First-principles data

La5Zn2Sn [I4/mcm], (100) surface, ending in 2 La over Zn by DFT-r2SCAN => surface energy 0.8 J m⁻²